DFT results

orthorhombic V₂(PO₄)N (Fdd2) | r2SCAN+rVV10 | volume of the conventional unit cell (64 atoms) 714.9 Å³